anatase IrO2 (space group I41/amd) was studied in DFT (r2SCAN), where its unit cell volume (Z = 4) equals 144.6 Å³. BiO₆Pb₂Ta (space group C2/m, no. 12) was studied in SCAN, where its unit cell volume equals 297.1 Å³ and its number of formula units Z equals 2. Within DFT-PBEsol, Fe5AlSi4 (space group P4/mmm) is found to have a unit cell volume (Z = 1) of 103.9 Å³. BaO₆SrTiZr (space group P4/n, no. 85) was studied in SevenNet-0+D3(BJ) (machine-learned potential), where its unit cell volume equals 271.1 Å³ and its number of formula units Z equals 2. Within r²SCAN+rVV10, Al₂MnTe₄ (space group Fd3̄m, no. 227) is found to have a unit cell volume (56 atoms) of 1565 Å³ and a volume per atom of 27.94 Å³. Nb₅O₂₄Sc₆Ti (space group P1̄, no. 2) was studied in DFT (r2SCAN), where its unit cell volume equals 837.4 Å³ and its number of formula units Z equals 2. Within DFT (r2SCAN), GaLiRhZn (space group Pm, no. 6) is found to have a unit cell volume of 109.5 Å³ and a number of formula units Z of 2. HgMn₅S₂Te₄ (space group P3m1, no. 156) was studied in DFT-PBEsol (remark: not the ground state), where its unit cell volume equals 327.6 Å³ and its number of formula units Z equals 1. Within CHGNet 0.3.0 (machine-learned potential), PbCaFeNbO6 (space group F-43m) (remark: not the ground state) is found to have a unit cell volume of 515.7 Å³, a number of formula units Z of 4 and a volume per atom of 12.89 Å³. Within r²SCAN+rVV10, Mg₃P₄Y₂ (space group R3̄m, no. 166) is found to have a unit cell volume (hexagonal axes) of 567.8 Å³ and a number of formula units Z of 3. BiZnVO5 (space group P21/c) was studied in DFT (r2SCAN), where its unit cell volume (32 atoms) equals 446.4 Å³. Cs₂MnS₄ (space group Iba2, no. 45) was studied in DFT (r2SCAN), where its unit cell volume (Z = 4) equals 871.1 Å³ and its volume per atom equals 31.11 Å³.